First-principles data

r²SCAN gives monoclinic ScHf₃Si₄ (space group Pm) a mean interband ε2 from 800 to 2500 nm of 34. r²SCAN predicts that the random-alloy phase of Sc₀.₇₃₃Np₀.₂₆₇N (space group Fm-3m) has a formation energy of -1.96 eV per atom. WC predicts that tetragonal Ca₃AlN₃ (space group P4/mmm) (remark: without LO-TO splitting) has a highest zone-center phonon of 940 cm⁻¹. HSE predicts that antisite Ga on the Sc sublattice in rhombohedral Sc₃GaO₆ (space group R-3) has a transition level above valence band (+2/0) of 0.88 eV and a transition level below conduction band (+2/0) of 5.38 eV.